{"formula": "Ca2NiPtP2", "sg": "Pmc2_1, #26", "xc": "r2SCAN", "solar energy absorption of an opaque layer [%]": 55, "visible light transmittance of a 10 nm film [%]": 30, "hyperbolic window width [eV]": 0.00, "absorptive part ε_2 of the interband dielectric function averaged from 800 to 2500 nm": 11}
{"formula": "TiTcRhSn", "sg": "F-43m, #216", "xc": "r2SCAN", "solar energy absorption of an opaque layer [%]": 45, "visible light transmittance of a 10 nm film [%]": 11, "absorptive part ε_2 of the interband dielectric function averaged from 800 to 2500 nm": 11}
{"formula": "ZrBr", "sg": "R-3m, #166", "xc": "r²SCAN+rVV10", "solar energy absorption of an opaque layer [%]": 65, "visible light transmittance of a 10 nm film [%]": 43, "hyperbolic window width [eV]": 0.00, "absorptive part ε_2 of the interband dielectric function averaged from 800 to 2500 nm": 6.4}
{"formula": "CsHgPo", "sg": "Immm, #71", "xc": "r²SCAN+rVV10", "solar energy absorption of an opaque layer [%]": 71, "visible light transmittance of a 10 nm film [%]": 56, "hyperbolic window width [eV]": 0.00, "absorptive part ε_2 of the interband dielectric function averaged from 800 to 2500 nm": 4.1}
{"formula": "BaRhGa", "sg": "P4/nmm, #129", "xc": "r²SCAN+rVV10", "solar energy absorption of an opaque layer [%]": 48, "visible light transmittance of a 10 nm film [%]": 29, "hyperbolic window width [eV]": 0.00, "absorptive part ε_2 of the interband dielectric function averaged from 800 to 2500 nm": 30}
{"formula": "antiperovskite PdCu3N", "xc": "r2SCAN", "solar energy absorption of an opaque layer [%]": 56, "visible light transmittance of a 10 nm film [%]": 22, "absorptive part ε_2 of the interband dielectric function averaged from 800 to 2500 nm": 8.2}
{"formula": "Ba2Au2SbAs", "sg": "P-6m2, #187", "xc": "r²SCAN+rVV10", "solar energy absorption of an opaque layer [%]": 60, "visible light transmittance of a 10 nm film [%]": 25, "hyperbolic window width [eV]": 0.00, "absorptive part ε_2 of the interband dielectric function averaged from 800 to 2500 nm": 7.4}
{"formula": "La6Ge3TeSe2", "sg": "C2/m", "xc": "r²SCAN+rVV10", "solar energy absorption of an opaque layer [%]": 64, "visible light transmittance of a 10 nm film [%]": 48, "hyperbolic window width [eV]": 0.00, "absorptive part ε_2 of the interband dielectric function averaged from 800 to 2500 nm": 13}
{"formula": "LaAsS", "sg": "Pnma, #62", "xc": "r2SCAN", "solar energy absorption of an opaque layer [%]": 62, "visible light transmittance of a 10 nm film [%]": 38, "hyperbolic window width [eV]": 0.00, "absorptive part ε_2 of the interband dielectric function averaged from 800 to 2500 nm": 9.6}
{"formula": "Eu2O2(CN2)", "sg": "P-3m1, #164", "xc": "r2SCAN", "solar energy absorption of an opaque layer [%]": 87, "visible light transmittance of a 10 nm film [%]": 93, "hyperbolic window width [eV]": 0.00, "absorptive part ε_2 of the interband dielectric function averaged from 800 to 2500 nm": 2.2}
{"formula": "K2InAs2", "sg": "C2/m, #12", "xc": "r²SCAN+rVV10", "solar energy absorption of an opaque layer [%]": 71, "visible light transmittance of a 10 nm film [%]": 48, "hyperbolic window width [eV]": 0.12, "absorptive part ε_2 of the interband dielectric function averaged from 800 to 2500 nm": 1.6}